First-principles data

- KNaCrO4 in No. 156: r²SCAN unit-cell volume 210.8 Å³, number of formula units Z 2
- normal spinel magnesium orthotitanate: LDA unit cell volume (56 atoms) 570.1 Å³
- B2 TiRu in No. 221: AM05 volume of the unit cell 28.13 Å³, number of atoms in the cell 2
- RbAlAs2 in No. 136: r2SCAN+rVV10 cell volume (Z = 4) 441.4 Å³
- gaspéite (nickel carbonate): RPBE+U (remark: not the ground state) unit cell volume (hexagonal axes) 290.4 Å³, number of atoms in the cell 30
- ZrTiPd2Si2 in No. 115: GGA-PBEsol volume of the conventional unit cell 104.1 Å³, number of formula units Z 1, volume per atom 17.35 Å³
- ZrV2S5 in No. 12: r2SCAN+rVV10 unit cell volume (Z = 4) 612.2 Å³, volume per atom 19.13 Å³
- Sr2Y2O5 in Cmcm: r²SCAN cell volume 557.6 Å³, number of atoms in the cell 36
- thorium monochloride in No. 166: optB86b-vdW conventional cell volume (hexagonal axes, Z = 6) 365.3 Å³
- rhombohedral cesium germanium iodide: r²SCAN cell volume (hexagonal axes, Z = 3) 662.9 Å³
- Zn2SnSe4 in No. 121: HSE06 cell volume 367.5 Å³, number of atoms in the cell 14, volume per atom 26.25 Å³
- tetragonal zirconia: HSE06 volume of the conventional unit cell 66.96 Å³, number of atoms in the cell 6, volume per atom 11.16 Å³